| Formula | Method | Remark | Valence offset (film less substrate) [eV] | Conduction offset (film less substrate) [eV] | observed |
|---|---|---|---|---|---|
| film of SrGeO3 (10-1) on SiO2 (110) (I-42d) | r2SCAN+rVV10 with HSE06 band edges | - | 1.46 | -1.10 | - |
| F-43m ZnTe(110) on F-43m CdSe(110), fit 2 | r2SCAN+rVV10 with HSE06 band edges | this method missed its lab check | 0.76 | 1.41 | the interface of ZnTe with CdSe: valence band offset = 0.7 eV (ZnTe's edge is the higher, derived from conduction offset and gaps), conduction band offset = 1.35 eV (ZnTe's edge is the higher, film) |
| I41/amd TiO2(112) on F-43m SiGe(110), fit 2 | r2SCAN+rVV10 with HSE06 band edges | - | -3.48 | -0.892 | - |
| film of Cu2HgSiSe4 (110) on tetragonal ZrO2 (101) | r2SCAN+rVV10 with HSE06 band edges | - | 2.90 | -1.75 | - |
| P-62m SrAs(10-10) on Pn-3m Cu2O(110) | r2SCAN+rVV10 with HSE06 band edges | - | 1.20 | -0.181 | - |
| Pmc21 ScAlN2(010) [wurtzite (10-10)] on Fd-3m Si(110), fit 3 | r2SCAN+rVV10 with HSE06 band edges | - | -2.40 | 0.695 | - |
| film of Sr2Ge (001) on MgSe (100) | r2SCAN+rVV10 with HSE06 band edges | - | 2.28 | 0.52 | - |
| film of TeO2 (100) on rhombohedral Ga2O3 (10-11), fit 3 | r2SCAN+rVV10 with HSE06 band edges | - | 1.74 | 1.23 | - |
| film of KCl (100) on Y3Al5O12 (100) | r2SCAN+rVV10 with HSE06 band edges | - | -0.339 | 0.00747 | - |
| R-3c RhF3(01-12) on I-42d CuBS2(101) | r2SCAN+rVV10 with HSE06 band edges | - | -1.16 | -0.698 | - |
| film of Sr3GeO (100) on BaZrO3 (110) | r2SCAN+rVV10 with HSE06 band edges | - | 4.57 | 0.55 | - |
| film of InBr (110) on Sr4P2O (001) | r2SCAN+rVV10 with HSE06 band edges | - | -1.23 | -1.83 | - |